First-principles data

Zn₂GeS₄ (I4̄) by r²SCAN => unit-cell volume (Z = 2) 289.5 Å³, volume per atom 20.68 Å³
B2 NiTi (Pm-3m) by HSE => unit-cell volume 26.61 Å³, number of formula units Z 1
AgAlSeSO₈ (Cm) by MACE-MPA-0+D3(BJ) (machine-learned potential) => unit-cell volume 309.7 Å³, number of atoms in the cell 24
TiNiGe (Pnma) by MACE-MPA-0 (machine-learned potential) => unit-cell volume 169.4 Å³, number of atoms in the cell 12